r²SCAN gives iron oxyfluoride [Pnma] an avg. spin mag. moment per Fe (own + induced) of 4.69 μ_B.
r2SCAN+rVV10 gives Na2LiGaBr4 [Imma] an absolute value of the nuclear quadrupole coupling constant of gallium of 1.43 MHz and a highest ν_NQR(Ga) of 0.722 MHz.
HSE predicts that Ba3ZrRuO7 [I4mm] has a theoretical bandgap of 0.78 eV.
r²SCAN gives Ca2RhIr2 [Immm] a largest magnetic moment from the spin density integrated over an atomic sphere of 0.42 μ_B.
r2SCAN+U predicts that double perovskite La2NiPtO6 (temperature: 600 K) has a κ_lat (a axis) of 2.6 W/mK, a b-axis lattice thermal conductivity of 2.2 W/mK and a κ_lat (c axis) of 2.5 W/mK.
r2SCAN+U+rVV10 predicts that MnF2·2H2O [C2/m] has a conduction-band effective mass of 0.52 mₑ.
GGA-PBEsol gives Zr2Nb2CN3 [Cmmm] a softest optical mode frequency at q = 0 (negative if unstable) of 98.95 cm-1.
HSE predicts that Sr2CrSnO6 [C2/m] has a magnitude of the largest Cr magnetic moment within atomic spheres of 1.69 μ_B.
HSE06+SOC predicts that holes in the valence band of orthorhombic perovskite strontium zirconate [Pnma] has a Seebeck coefficient α for a doping density of 1e+18/cm³ at 300 K of 791 uV/K, a Seebeck coefficient α for a doping density of 1e+19/cm³ at 300 K of 593 uV/K, a Seebeck coefficient α for a doping density of 1e+20/cm³ at 300 K of 395 uV/K and a Seebeck coefficient α for a doping density of 1e+21/cm³ at 300 K of 201 uV/K.
HSE predicts that Sc2CuAlO5 [P3m1] has a theoretical smallest valence-to-conduction band gap at the same k-point of 1.460 eV.
r²SCAN gives SrYAgS3 [P21/m] an electron Fröhlich coupling constant of 1.62, an electron polaron binding energy E_p of 56 meV, an effective mass of the electron polaron of 0.70 mₑ, a Fröhlich electron-phonon coupling parameter for holes of 2.83 and a hole polaron stabilization energy of 98 meV.
r2SCAN with HSE06 band edges gives hydrogen at an interstitial site in K-phase YSiO2N [C2/c] (under the most favorable growth conditions for the defect) (remark: By its imaginary polar vibration the perfect crystal would distort at 0 K, and these numbers are for the undistorted form) a defect formation energy at mid-gap of 0.80 eV.
r2SCAN+rVV10 with HSE06 band edges gives a ZrS(001) contact on hexagonal BN(0001) (remark: this method failed a lab check: a barrier's change between two metals on one substrate) an electron Schottky barrier of 2.13 eV and a hole Schottky barrier of 3.39 eV.
r²SCAN gives PdPtSb [P4/nmm] an unscreened plasma frequency of 4.91 eV, a Fermi velocity v_F (rms) of 4.97 ×10⁵ m/s, a λ × ρ_0 of 10.9 ×10⁻¹⁶ Ω m², a minimum plasma frequency of 4.90 eV, an ω_p,max of 4.93 eV and a ρλ product along the best axis of 10.0 ×10⁻¹⁶ Ω m².
r²SCAN gives 10H-silicon carbide [P3m1] a per-atom electron population of the occupied Si(3p) states of 2.0, a per-atom electron population of the occupied C(2p) states of 3.8 and a VBM-referenced center of mass of the occupied C 2p partial DOS of -3.67 eV.
r2SCAN+rVV10 predicts that CuGaGeTe4 [I-4] has an incompressibility of 40 GPa.
r2SCAN+rVV10 gives RbLuNiS3 [P21/m] an energy above the convex hull of 71 meV/atom, an atomisation energy per atom of 4.78 eV/atom and a theoretical density of 4.65 g/cc.
HSE predicts that a potassium vacancy in K2SrP4O12 [I-4] (remark: further charges may be stable) has an acceptor ionization energy (0/-1) of 0.81 eV and a (0/-1) CTL below the CBM of 6.84 eV.
r2SCAN+U predicts that AgNiAlF6 [P-31c] (at 300 K) has a cubic-to-harmonic force ratio in percent at classical thermal displacements of 18, a percent 4-phonon contribution to τ⁻¹ of heat-carrying phonons of 17 and a wave-like tunneling share of κ_L in percent of 14.
GGA-PBEsol gives Ga2HfO5 [Cmcm] a cell volume per atom of 12.0 Å3/atom.
r²SCAN gives ScHfIrZn [F-43m] a reflectance at 450 nm of 36 %, a reflectance at 550 nm of 35 %, a reflectance at 633 nm of 46 % and a reflectance at 650 nm of 47 %.
r²SCAN predicts that Sc2Rh4GaSn [R-3m] has a theoretical bandgap of 0.00 eV.
r2SCAN+U+rVV10 gives Na2TlMnCl8 [P-1] an E_form of -1.38 eV/atom.
GGA-PBEsol gives La2ScAg [P4mm] a softest optical mode frequency at q = 0 (negative if unstable) of 59.79 cm-1.